Calculated properties

PBEsol gives monoclinic V4Cr4Mo [Cm, No. 8] a conventional cell volume of 221.9 Å³ and a number of atoms in the cell of 18.
BEEF-vdW gives trigonal SrPtSeO6 [P312, No. 149] a conventional cell volume (Z = 1) of 125.4 Å³.
PBEsol predicts that Ti2AgIn [P4mm] has a conventional cell volume of 70.60 Å³ and a number of atoms in the cell of 4.
r²SCAN+U predicts that monoclinic CuMnVO6 [P21/m, No. 11] has a conventional cell volume of 213.8 Å³, a number of atoms in the cell of 18 and a volume per atom of 11.88 Å³.
r²SCAN+D3(BJ) predicts that SnReS3Se [P3m1] has a conventional cell volume (6 atoms) of 125.0 Å³.
PBEsol gives orthorhombic IrPtGeSi [Pmn21, No. 31] a conventional cell volume of 120.6 Å³ and a number of atoms in the cell of 8.
r2SCAN gives orthorhombic VFePt2 [Pmmn, No. 59] a conventional cell volume of 112.5 Å³ and a number of formula units Z of 2.
N12 predicts that rhombohedral Zr2Cu3Si [R-3m, No. 166] (remark: doubtful) has a conventional cell volume (hexagonal axes) of 268.3 Å³, a number of formula units Z of 3 and a volume per atom of 14.90 Å³.
PBEsol predicts that tetragonal AuFeI4 [I-4, No. 82] (remark: not the ground state) has a conventional cell volume (12 atoms) of 428.6 Å³ and a volume per atom of 35.72 Å³.
r2SCAN predicts that hexagonal Au3Cu3Ga [P63/m, No. 176] has a conventional cell volume of 206.3 Å³ and a number of formula units Z of 2.
PBEsol gives normal spinel MgIn2O4 a conventional cell volume of 717.1 Å³ and a number of atoms in the cell of 56.
EAM (force field) gives tetragonal WCoPt2 [I4/mmm, No. 139] a conventional cell volume (Z = 2) of 116.6 Å³.